Calculated properties

Formula, Space group, Method, Energy above hull [meV/atom], Cohesive energy [eV/atom], States at Fermi level [per eV per atom], Unenhanced Sommerfeld coefficient [mJ/(mol K²)], Density [g/cm³]
orthorhombic B8 Gd1 Y1, Cmmm, r²SCAN, 0.0, 6.42, 0.10, 2.3, 5.41